Calculations on Mn<sub>4</sub>NiZnN<sub>2</sub> (manganese nickel zinc nitride) (space group P-6m2) with r2SCAN yield a ΔE<sub>hull</sub> of 101 meV/atom, a crystal binding energy relative to isolated atoms of 3.93 eV per atom, a density of states at the Fermi energy of 0.40 per eV per atom, a band-structure Sommerfeld coefficient γ<sub>band</sub> of 7.52 mJ/(mol K²) and a volumetric mass density of 6.78 g cm⁻³.
Calculations on BaPt5Ge2 (space group Immm) with r2SCAN yield a ΔE<sub>hull</sub> of 29 meV/atom, a crystal binding energy relative to isolated atoms of 5.40 eV per atom, a density of states at the Fermi energy of 0.33 per eV per atom, a band-structure Sommerfeld coefficient γ<sub>band</sub> of 6.32 mJ/(mol K²), a volumetric mass density of 14.21 g cm⁻³ and a SOC-corrected formation energy of -0.589 eV per atom.